formula & symmetry & system & method & longest Li–neighbour distance in the first coordination sphere [angstrom] & average transverse strain [%] \\
\hline
Li$_{2}$H$_{4}$O$_{2}$BrI & No. 25 & +0.5% uniaxial deformation along [001] & r2SCAN meta-GGA & 2.051 & -0.159 \\